DFT results

AlAuSeS (space group I2_12_12_1) by r2SCAN => net magnetization 0.00 μ_B/atom
Ga2Rb2Sb2O7 (space group P-3m1) by r²SCAN shifted to the HSE06 gap => RI (long-wavelength limit) 1.77, electronic contribution to the dielectric constant 3.15, refractive index at 589 nm 1.82, double refraction at long wavelengths 0.051, Δn at 589 nm 0.063, V-number 26